Computed values

optB86b-vdW run on TaAgAl in P4/nmm finished: unit cell volume = 102.6 Å³, number of atoms in the cell = 6
r²SCAN run on CeBeH5 in Imm2 finished: unit cell volume = 114.4 Å³, number of atoms in the cell = 14, volume per atom = 8.170 Å³
GGA-PBEsol run on ScGaAlN3 in P63mc finished: unit cell volume (12 atoms) = 143.9 Å³, volume per atom = 11.99 Å³
SevenNet-l3i5 (machine-learned potential) run on wurtzite indium antimonide in P6_3mc finished: unit cell volume (Z = 2) = 146.3 Å³
GGA-PBE run on MgZn2HgSe4 in Pmm2 finished: unit cell volume = 208.6 Å³, number of formula units Z = 1, volume per atom = 26.07 Å³
SG4 run on Sr4ZnTl in P4/mmm finished: unit cell volume = 225.5 Å³, number of formula units Z = 1
MS2 run on NbOsSb in F-43m finished: unit cell volume (12 atoms) = 233.2 Å³, volume per atom = 19.43 Å³
r²SCAN run on KPt2In5 in Immm finished: unit cell volume = 390.7 Å³, number of atoms in the cell = 16
r²SCAN run on SrCa2In4O9 in R32 finished: unit cell volume (hexagonal axes) = 678.9 Å³, number of atoms in the cell = 48
vdW-DF-C09 run on Heusler MnNi2Al finished: unit cell volume = 187.7 Å³, number of atoms in the cell = 16
r²SCAN run on CuAgAl2Se4 in I-4 finished: unit cell volume = 368.8 Å³, number of formula units Z = 2, volume per atom = 23.05 Å³
vdW-DF-C09 run on Mg4STe3 in Amm2 finished: unit cell volume (16 atoms) = 495.4 Å³, volume per atom = 30.96 Å³
BEEF-vdW run on MgCuZn2 in Cmmm finished: unit cell volume = 125.1 Å³, number of atoms in the cell = 8
r2SCANh run on Mg2Ga2(CN2)5 in P-1 finished: unit cell volume (Z = 2) = 419.1 Å³
r²SCAN run on ScAu2Al in Fm-3m finished: unit cell volume = 281.0 Å³, number of atoms in the cell = 16
LDA run on Ge2SbAuTe5 in P3m1 finished: unit cell volume (Z = 1) = 232.5 Å³, volume per atom = 25.83 Å³
PET-OMAD-S+D3(BJ) (machine-learned potential) run on K2PdC2 in P-3m1 finished: unit cell volume (Z = 1) = 111.2 Å³
GGA-PBEsol run on Pt5B2 in C2/c finished: unit cell volume = 369.6 Å³, number of atoms in the cell = 28
GGA-PBEsol run on ZnTe in F-43m finished: unit cell volume (8 atoms) = 223.6 Å³, volume per atom = 27.95 Å³
r2SCAN+rVV10 run on BiSb3O6 in P-1 finished: unit cell volume (Z = 2) = 330.6 Å³, volume per atom = 16.53 Å³
PET-OMat-S (machine-learned potential) run on Mg2HgAs2 in P3m1 finished: unit cell volume (5 atoms) = 111.8 Å³
SevenNet-0 (machine-learned potential) run on Ti4PdAg in Cmmm finished: unit cell volume = 203.0 Å³, number of formula units Z = 2
r²SCAN run on Fe3Cu in Pm-3m finished: unit cell volume = 47.48 Å³, number of atoms in the cell = 4
GGA-PBEsol run on Y3TaO7 in Cmme finished: unit cell volume (Z = 4) = 558.7 Å³, volume per atom = 12.70 Å³
LAK run on Pb2SnTiO6 in P4mm finished: unit cell volume = 135.6 Å³, number of atoms in the cell = 10
GFN1-xTB (tight binding) run on silicon carbide in P-6m2 finished: unit cell volume = 19.54 Å³, number of atoms in the cell = 2
r²SCAN run on Y6Fe2Au in Immm finished: unit cell volume = 909.4 Å³, number of atoms in the cell = 36, volume per atom = 25.26 Å³
r²SCAN run on zirconium nitride fluoride in P2_1/c finished: unit cell volume (12 atoms) = 152.0 Å³, volume per atom = 12.67 Å³
HSE06 run on GaAl3O6 in Imma finished: unit cell volume (80 atoms) = 762.4 Å³
SevenNet-0 (machine-learned potential) run on Rh6AgCu in C2/m finished: unit cell volume (Z = 2) = 229.8 Å³
GGA-PBE run on AgInSn2 in C2/m finished: unit cell volume = 203.8 Å³, number of atoms in the cell = 8
PET-OMat-S (machine-learned potential) run on NbNi2 in Immm finished: unit cell volume = 78.98 Å³, number of atoms in the cell = 6